AM05 run on Ca1 O4 Te1 (P2/c) finished: calculated bandgap energy = 1.95 eV
DFT-HSE06 run on Ag1 S3 Ta1 (Pnma) finished: calculated bandgap energy = 1.35 eV
TM run on O12 Sc6 Ta1 (R-3) finished: calculated bandgap energy = 0.00 eV
HSE12s run on Nb1 Ni1 Sn1 (F-43m) finished: calculated bandgap energy = 0.00 eV
DFT-HSE06 run on B1 Ba3 O3 Sb1 (P63/mmc) finished: calculated bandgap energy = 2.35 eV
DFT-HSE06 run on Ac3 Se2 Tl1 (Immm) finished: calculated bandgap energy = 0.00 eV
DFT-r2SCAN run on As2 Hf1 (P4/nmm) finished: calculated bandgap energy = 0.00 eV
GW (G0W0 from r2SCAN) run on Mg3 S2 Se1 (Cc) finished: calculated bandgap energy = 5.08 eV